Calculated properties

[DFT (r2SCAN)] Ti4NiZn5 [P4/mmm]: mean atoms-in-molecules (AIM) basin volume for Ti = 12.2 Å³, mean atoms-in-molecules (AIM) basin volume for Ni = 12.5 Å³, mean atoms-in-molecules (AIM) basin volume for Zn = 17.0 Å³
[DFT (r2SCAN)] monoclinic Li₇VAs₄ [#15]: energy above hull (E_hull) = 0.0 meV per atom, atomization energy per atom = 3.04 eV per atom, volumetric mass density = 3.10 g/cc
[a photodiode's simulation (drift-diffusion, with HSE06's gap and AMSET on r²SCAN's bands)] cubic Sr₃PbS₄ [#221], wavelength: 580, thickness: 500, diameter: 5, bias: 0, gap: HSE06, bands: semilocal: photodetector bandwidth = 14.24 GHz, photodiode quantum efficiency (QE) at 580 nm = 100 %, bandwidth-efficiency product = 14.23 GHz, J_sat = 5257.9 A/cm²
[r²SCAN and r²SCAN+rVV10] monoclinic Cs₃BAs₂ [#15]: wavenumber of the highest-lying longitudinal polar phonon = 1025 1/cm
[HSE06 + SOC] orthorhombic Sr₃In₅ [#63]: electrical conductivity per relaxation time σ/τ of the undoped material at room temperature = 140 ×10¹⁸ per Ω m s, electrical conductivity per relaxation time σ/τ of the undoped material at 600 K = 140 ×10¹⁸ per Ω m s, electrical conductivity per relaxation time σ/τ of the undoped material at 900 K = 130 ×10¹⁸ per Ω m s
[hybrid DFT (HSE06)] Cs3KLi2Sb2 [Pm]: mixing energy relative to K₂LiSb and Cs₂LiSb in the Cmcm structure = 9.788 meV per atom
[r²SCAN+rVV10] triclinic AgRuCl₄ [#2]: m_h* (27° from a) = 1.9 mₑ, hole mass 2° off [10−1] = 2.2 mₑ
[DFT (r2SCAN)] orthorhombic La₂OS₂ [#62]: square root of the a-axis mean-square displacement of La at 298 K = 0.094 angstrom, root mean square displacement (RMSD) of La along the crystallographic b axis at 298 K = 0.081 angstrom, u_rms of La along c at 298 K = 0.084 angstrom, square root of the a-axis mean-square displacement of O at 298 K = 0.090 angstrom, root mean square displacement (RMSD) of O along the crystallographic b axis at 298 K = 0.086 angstrom, u_rms of O along c at 298 K = 0.091 angstrom
[DFT (r2SCAN)] SrRuO3 [Pnma]: Wulff shape elongation = 1.07, ECS flatness = 1.03, Wulff area fraction of the main facet family = 25 %, weighted surface energy of the Wulff shape = 1.34 J/m^2, energy of formation of a 5 nm nanocrystal = -1.924 eV per atom, ECS sphericity = 0.95
[DFT (r2SCAN)] monoclinic CaNpO₂Br [#11]: CBM effective mass = 0.48 mₑ
[r²SCAN+rVV10] trigonal W₃MoSe₂S₆ [#156], 300 K: median mean free path of heat carriers = 290 nm, median group velocity v_g of the heat carriers = 2.9 km s⁻¹, median phonon scattering time for heat-carrying modes = 57 ps
[r²SCAN+U+rVV10] monoclinic CsRb₂CrCl₆ [#14]: energy above hull (E_hull) = 45 meV per atom, volumetric mass density = 3.02 g/cc
[DFT (r2SCAN)] monoclinic Ti₄Pd₃Au₂ [#12]: Ti-projected spin moment magnitude from a calculation with spin-orbit coupling = 0.70 Bohr magnetons
[r²SCAN+rVV10] monoclinic C₈H₇KO₂Se [#14]: energy above hull (E_hull) = 214 meV per atom, atomization energy per atom = 4.89 eV per atom, volumetric mass density = 1.94 g/cc
[r²SCAN+rVV10 with HSE06 band edges] single-layer MoSe₂/WSi₂(110) (remark: this method failed a lab check: a barrier's change between two contacts, against spectra): Schottky barrier to the conduction band = 0.617 eV, Schottky barrier to the valence band = 1.188 eV
[DFT-PBEsol] CoPt2 [I41/amd], (001) surface, 17.2 Å film: DOS near E_F (about ±0.2 eV) = 1.317 states/eV per atom, spin polarization ratio near the Fermi energy = -52.16 %, largest on-site spin moment = 2.100 Bohr magnetons